r²SCAN gives Be2B2O5 (Cm, No. 8) a magnetic moment per formula unit of 0.00 μB. r2SCAN+rVV10 predicts that TmCrTeO6 (P-31c, No. 163) (remark: 4f moments left out) has a magnetic moment per formula unit of 0.00 μB. r²SCAN gives Ag2TaV2Se6 (C2/m, No. 12) a magnetic moment per formula unit of 0.00 μB. r²SCAN predicts that CaYFe2Ge2Si2 (Amm2, No. 38) has a magnetic moment per formula unit of 0.00 μB. r²SCAN predicts that NiCd (Fd-3m, No. 227) has a magnetic moment per formula unit of 0.47 μB. GGA-PBE gives CuCd2ZnO4 (P3m1, No. 156) (remark: another spin order may be lower) a magnetic moment per formula unit of 0.69 μB. GGA-PBEsol gives MgPd2Sn2 (P-3m1, No. 164) a magnetic moment per formula unit of 0.00 μB. r2SCAN+rVV10 gives TaNS (P63mc, No. 186) a magnetic moment per formula unit of 0.00 μB. r2SCAN+rVV10 predicts that ScInPb6 (Fm-3m, No. 225) has a magnetic moment per formula unit of 0.00 μB. r²SCAN gives VAgAu6 (P4/mmm, No. 123) a magnetic moment per formula unit of 0.00 μB. r2SCAN+rVV10 gives antimony tribromide (R-3, No. 148) a magnetic moment per formula unit of 0.00 μB. r2SCAN+U predicts that Rb2Np2O7 (Imma, No. 74) has a magnetic moment per formula unit of 0.00 μB.